Within r2SCAN, LaIrZnAl (space group R3m) is found to have an energy above hull (E_hull) of 68 meV atom⁻¹, an atomization energy per atom of 4.72 eV atom⁻¹, a D(E_F) of 0.48 per eV per atom, a bare Sommerfeld coefficient of 4.56 mJ/(mol K²), a ρ_calc of 8.30 g/cm3 and a formation enthalpy with spin-orbit coupling of -0.680 eV atom⁻¹. As4W3 (space group C2/m) was studied in r2SCAN, where its energy above hull (E_hull) equals 78 meV atom⁻¹, its atomization energy per atom equals 5.07 eV atom⁻¹, its D(E_F) equals 0.45 per eV per atom, its bare Sommerfeld coefficient equals 7.35 mJ/(mol K²), its ρ_calc equals 11.53 g/cm3 and its formation enthalpy with spin-orbit coupling equals -0.002 eV atom⁻¹. Within r2SCAN, Ir5Sc2Sn (space group Pbam) is found to have an energy above hull (E_hull) of 0.0 meV atom⁻¹, an atomization energy per atom of 6.60 eV atom⁻¹, a D(E_F) of 0.40 per eV per atom, a bare Sommerfeld coefficient of 7.60 mJ/(mol K²), a ρ_calc of 15.4 g/cm3 and a formation enthalpy with spin-orbit coupling of -0.716 eV atom⁻¹. Within r2SCAN, InIr2Y3 (space group P4/mmm) is found to have an energy above hull (E_hull) of 32 meV atom⁻¹, an atomization energy per atom of 5.63 eV atom⁻¹, a D(E_F) of 0.44 per eV per atom, a bare Sommerfeld coefficient of 6.24 mJ/(mol K²), a ρ_calc of 9.51 g/cm3 and a formation enthalpy with spin-orbit coupling of -0.780 eV atom⁻¹. Ni2Rh3V3 (space group Immm) was studied in r2SCAN, where its energy above hull (E_hull) equals 50 meV atom⁻¹, its atomization energy per atom equals 5.27 eV atom⁻¹, its D(E_F) equals 0.76 per eV per atom, its bare Sommerfeld coefficient equals 14.32 mJ/(mol K²) and its ρ_calc equals 9.44 g/cm3. Within r2SCAN, Cr4ScZr (space group I-4m2) is found to have an energy above hull (E_hull) of 157 meV atom⁻¹, an atomization energy per atom of 3.79 eV atom⁻¹, a D(E_F) of 1.08 per eV per atom, a bare Sommerfeld coefficient of 15.30 mJ/(mol K²) and a ρ_calc of 5.54 g/cm3. Sc4AsPTe2 (space group P2/m) was studied in r2SCAN, where its energy above hull (E_hull) equals 38 meV atom⁻¹, its atomization energy per atom equals 4.91 eV atom⁻¹, its D(E_F) equals 0.46 per eV per atom, its bare Sommerfeld coefficient equals 8.72 mJ/(mol K²), its ρ_calc equals 5.01 g/cm3 and its formation enthalpy with spin-orbit coupling equals -1.539 eV atom⁻¹. Within r2SCAN, Cu2NSr6 (space group P2_1/c) is found to have an energy above hull (E_hull) of 68 meV atom⁻¹, an atomization energy per atom of 2.79 eV atom⁻¹, a D(E_F) of 0.56 per eV per atom, a bare Sommerfeld coefficient of 11.79 mJ/(mol K²) and a ρ_calc of 3.65 g/cm3. Within r2SCAN, Al7Pd5Y (space group Imm2) is found to have an energy above hull (E_hull) of 104 meV atom⁻¹, an atomization energy per atom of 4.60 eV atom⁻¹, a D(E_F) of 0.33 per eV per atom, a bare Sommerfeld coefficient of 10.0 mJ/(mol K²) and a ρ_calc of 6.44 g/cm3. Within r2SCAN, Ba2CaMg2 (space group P2_1/m) is found to have an energy above hull (E_hull) of 64 meV atom⁻¹, an atomization energy per atom of 1.93 eV atom⁻¹, a D(E_F) of 0.69 per eV per atom, a bare Sommerfeld coefficient of 8.15 mJ/(mol K²) and a ρ_calc of 2.81 g/cm3. Within r2SCAN, Nb3RuTa6 (space group P2_1/m) is found to have an energy above hull (E_hull) of 27 meV atom⁻¹, an atomization energy per atom of 7.45 eV atom⁻¹, a D(E_F) of 1.08 per eV per atom, a bare Sommerfeld coefficient of 25.6 mJ/(mol K²), a ρ_calc of 13.91 g/cm3 and a formation enthalpy with spin-orbit coupling of -0.125 eV atom⁻¹. FeNi4Rh (space group Amm2) was studied in r2SCAN, where its energy above hull (E_hull) equals 30 meV atom⁻¹, its atomization energy per atom equals 4.85 eV atom⁻¹, its D(E_F) equals 0.66 per eV per atom, its bare Sommerfeld coefficient equals 9.30 mJ/(mol K²) and its ρ_calc equals 9.56 g/cm3. Al2Pd2Sr (space group I4/mmm) was studied in r2SCAN, where its energy above hull (E_hull) equals 32 meV atom⁻¹, its atomization energy per atom equals 4.19 eV atom⁻¹, its D(E_F) equals 0.44 per eV per atom, its bare Sommerfeld coefficient equals 5.25 mJ/(mol K²) and its ρ_calc equals 5.83 g/cm3. Within r2SCAN, Ba5O12Pu3 (space group P-62m) is found to have an energy above hull (E_hull) of 8 meV atom⁻¹, an atomization energy per atom of 5.87 eV atom⁻¹, a D(E_F) of 0.37 per eV per atom, a bare Sommerfeld coefficient of 17.6 mJ/(mol K²), a ρ_calc of 7.48 g/cm3 and a formation enthalpy with spin-orbit coupling of -3.211 eV atom⁻¹. Within r2SCAN, Ni8Pt2Sn (space group C2/m) is found to have an energy above hull (E_hull) of 70 meV atom⁻¹, an atomization energy per atom of 4.79 eV atom⁻¹, a D(E_F) of 1.13 per eV per atom, a bare Sommerfeld coefficient of 29.3 mJ/(mol K²), a ρ_calc of 12.07 g/cm3 and a formation enthalpy with spin-orbit coupling of -0.072 eV atom⁻¹. Within r2SCAN, EuPdPt (space group Imma) is found to have an energy above hull (E_hull) of 0.0 meV atom⁻¹, an atomization energy per atom of 4.90 eV atom⁻¹, a D(E_F) of 0.85 per eV per atom, a bare Sommerfeld coefficient of 6.03 mJ/(mol K²), a ρ_calc of 12.94 g/cm3 and a formation enthalpy with spin-orbit coupling of -0.904 eV atom⁻¹. Within r2SCAN, Sr8Mn2FeN8 (space group C2/m) is found to have an energy above hull (E_hull) of 0.0 meV atom⁻¹, an atomization energy per atom of 4.21 eV atom⁻¹, a D(E_F) of 0.21 per eV per atom, a bare Sommerfeld coefficient of 9.5 mJ/(mol K²) and a ρ_calc of 4.52 g/cm3. S2TiV (space group Pmma) was studied in r2SCAN, where its energy above hull (E_hull) equals 81 meV atom⁻¹, its atomization energy per atom equals 5.22 eV atom⁻¹, its D(E_F) equals 0.36 per eV per atom, its bare Sommerfeld coefficient equals 3.40 mJ/(mol K²) and its ρ_calc equals 4.29 g/cm3. ordered LiMg0.25Cd0.75 (space group P-4m2) was studied in r2SCAN, where its energy above hull (E_hull) equals 2 meV atom⁻¹, its atomization energy per atom equals 1.62 eV atom⁻¹, its D(E_F) equals 0.34 per eV per atom, its bare Sommerfeld coefficient equals 1.62 mJ/(mol K²) and its ρ_calc equals 4.28 g/cm3. GaGe4La2Ni3 (space group P-4m2) was studied in r2SCAN, where its energy above hull (E_hull) equals 36 meV atom⁻¹, its atomization energy per atom equals 4.71 eV atom⁻¹, its D(E_F) equals 0.43 per eV per atom, its bare Sommerfeld coefficient equals 10.2 mJ/(mol K²) and its ρ_calc equals 7.66 g/cm3. Within r2SCAN, Cr2Ga (space group I4/mmm) is found to have an energy above hull (E_hull) of 13 meV atom⁻¹, an atomization energy per atom of 3.35 eV atom⁻¹, a D(E_F) of 0.23 per eV per atom, a bare Sommerfeld coefficient of 1.62 mJ/(mol K²) and a ρ_calc of 7.09 g/cm3. Within r2SCAN, Sr8Mg2Ag (space group C2/m) is found to have an energy above hull (E_hull) of 61 meV atom⁻¹, an atomization energy per atom of 1.90 eV atom⁻¹, a D(E_F) of 1.19 per eV per atom, a bare Sommerfeld coefficient of 30.9 mJ/(mol K²) and a ρ_calc of 2.96 g/cm3. Na9Sn4 (space group P6_3/mmc) was studied in r2SCAN, where its energy above hull (E_hull) equals 0.0 meV atom⁻¹, its atomization energy per atom equals 2.00 eV atom⁻¹, its D(E_F) equals 0.30 per eV per atom, its bare Sommerfeld coefficient equals 9.1 mJ/(mol K²), its ρ_calc equals 3.12 g/cm3 and its formation enthalpy with spin-orbit coupling equals -0.249 eV atom⁻¹. Within r2SCAN, Ca2PdPt3Zn4 (space group P-4m2) is found to have an energy above hull (E_hull) of 35 meV atom⁻¹, an atomization energy per atom of 3.86 eV atom⁻¹, a D(E_F) of 0.32 per eV per atom, a bare Sommerfeld coefficient of 7.6 mJ/(mol K²), a ρ_calc of 9.33 g/cm3 and a formation enthalpy with spin-orbit coupling of -0.718 eV atom⁻¹. ordered W0.25Mo0.75B (space group Amm2) was studied in r2SCAN, where its energy above hull (E_hull) equals 12 meV atom⁻¹, its atomization energy per atom equals 6.68 eV atom⁻¹, its D(E_F) equals 0.42 per eV per atom, its bare Sommerfeld coefficient equals 1.96 mJ/(mol K²), its ρ_calc equals 10.37 g/cm3 and its formation enthalpy with spin-orbit coupling equals -0.473 eV atom⁻¹. Within r2SCAN, AuPtZn2 (space group Pmmm) is found to have an energy above hull (E_hull) of 19 meV atom⁻¹, an atomization energy per atom of 3.42 eV atom⁻¹, a D(E_F) of 0.26 per eV per atom, a bare Sommerfeld coefficient of 2.44 mJ/(mol K²), a ρ_calc of 14.6 g/cm3 and a formation enthalpy with spin-orbit coupling of -0.403 eV atom⁻¹. AgBiIn (space group F-43m) was studied in r2SCAN+rVV10, where its energy above hull (E_hull) equals 110 meV atom⁻¹, its atomization energy per atom equals 2.72 eV atom⁻¹, its D(E_F) equals 0.47 per eV per atom, its bare Sommerfeld coefficient equals 3.33 mJ/(mol K²), its ρ_calc equals 9.06 g/cm3 and its formation enthalpy with spin-orbit coupling equals 0.061 eV atom⁻¹. Within r2SCAN, GaMg2Rh (space group P6_3/mmc) is found to have an energy above hull (E_hull) of 11 meV atom⁻¹, an atomization energy per atom of 3.42 eV atom⁻¹, a D(E_F) of 0.57 per eV per atom, a bare Sommerfeld coefficient of 5.40 mJ/(mol K²) and a ρ_calc of 5.26 g/cm3. Within r2SCAN, La2Cu3Ga4Ge (space group P-4m2) is found to have an energy above hull (E_hull) of 64 meV atom⁻¹, an atomization energy per atom of 4.00 eV atom⁻¹, a D(E_F) of 0.36 per eV per atom, a bare Sommerfeld coefficient of 8.5 mJ/(mol K²) and a ρ_calc of 7.29 g/cm3. Within r2SCAN, InMg3Sc (space group R3m) is found to have an energy above hull (E_hull) of 106 meV atom⁻¹, an atomization energy per atom of 2.45 eV atom⁻¹, a D(E_F) of 0.67 per eV per atom, a bare Sommerfeld coefficient of 7.90 mJ/(mol K²) and a ρ_calc of 3.43 g/cm3. AuGa2InLa (space group Imm2) was studied in r2SCAN, where its energy above hull (E_hull) equals 12 meV atom⁻¹, its atomization energy per atom equals 3.77 eV atom⁻¹, its D(E_F) equals 0.26 per eV per atom, its bare Sommerfeld coefficient equals 3.05 mJ/(mol K²), its ρ_calc equals 8.85 g/cm3 and its formation enthalpy with spin-orbit coupling equals -0.696 eV atom⁻¹. AgHfS5Sr2 (space group Cmc2_1) was studied in r2SCAN, where its energy above hull (E_hull) equals 87 meV atom⁻¹, its atomization energy per atom equals 4.71 eV atom⁻¹, its D(E_F) equals 0.31 per eV per atom, its bare Sommerfeld coefficient equals 6.57 mJ/(mol K²), its ρ_calc equals 4.96 g/cm3 and its formation enthalpy with spin-orbit coupling equals -1.648 eV atom⁻¹.